{"formula": "AuLaSe2", "sg": "#58", "xc": "BEEF-vdW", "volume of the unit cell [Å³]": 236.6, "number of atoms in the cell": 8}
{"formula": "AgAlSnTe3S", "sg": "P1", "xc": "DFT (LDA)", "cell volume V (Z = 1) [Å³]": 205.3}